* In2Al2As3Sb (Fmm2): GGA-PBEsol formation energy -0.2 eV/atom
* Ra2HfS4 (I4/mmm): r2SCAN+rVV10 formation energy -2.2 eV/atom
* VFe6Si (P4/mmm): r²SCAN formation energy -0.2 eV/atom
* Mg5ZnSn6Sb12 (I-4): r²SCAN formation energy -0.2 eV/atom